When LaCo₂Ga₅ (Immm, No. 71) is calculated with r2SCAN, the plasma frequency is 3.15 eV, the rms Fermi velocity is 3.58 ×10⁵ m/s, the resistivity times mean free path is 19.1 ×10⁻¹⁶ Ω m², the lowest plasma frequency is 2.76 eV, the highest plasma frequency is 3.33 eV and the resistivity times mean free path along best axis is 16.8 ×10⁻¹⁶ Ω m².
We ran HSE06 on Rb₃K₂NpS₆ (C2/m, No. 12) and found that its theoretical least direct gap is 1.86 eV, its theoretical band gap with spin-orbit coupling is 1.51 eV and its theoretical least direct gap with spin-orbit coupling is 1.52 eV.
We ran PBEsol on magnesium boronitride (P4/mmm, No. 123) (under 5 GPa) (remark: without LO-TO splitting) and found that its highest zone-center phonon frequency is 1773 cm-1.
When Mg6TiO8 (Fm-3m) (+2% uniaxial strain along [001], other dimensions held) is calculated with PBEsol, the lowest optical phonon at the zone centre (negative if imaginary) is 175.3 cm⁻¹.
We ran r²SCAN+rVV10 shifted to the HSE06 gap on indium(II) sulfide (P6₃/mmc, No. 194) and found that its refractive index at 589 nm (across c) is 2.72 and its refractive index at 589 nm (along c) is 2.93.
When GaP (110) on a Si₂N₂O (110) substrate is calculated with r²SCAN+rVV10, the work of separation is 0.937 J/m², the shortest distance across is 1.76 Å and the interface dipole is -0.184 eV.
When walstromite (BaCa₂Si₃O₉) is calculated with r2SCAN, the mean phonon frequency (Ba) is 100 cm-1, the mean phonon frequency (Ca) is 211 cm-1, the mean phonon frequency (Si) is 585 cm-1 and the mean phonon frequency (O) is 487 cm-1.
When Ag₂ScRuO₅ (C2/m, No. 12) is calculated with r2SCAN, the volume is 13.6 Å³/atom.
We ran r²SCAN+rVV10 on BiRhRuO₆ (P2/c, No. 13) and found that its theoretical band gap is 0.00 eV.
When CdHgZn₂Se₄ (P3m1, No. 156) (under 6 GPa) is calculated with HSE06, the theoretical band gap is 1.26 eV.
When Nb₄Mn₃Fe (Im3̄m, No. 229) is calculated with r2SCAN (remark: the magnetic order is undecided), the net magnetic moment is 0.12 μB/atom.
When strontium borophosphate (P3₁21, No. 152) (300 K) is calculated with r2SCAN, the median free path (heat carriers) is 2.6 nm, the median speed (heat carriers) is 2.9 km/s and the median lifetime (heat carriers) is 0.97 ps.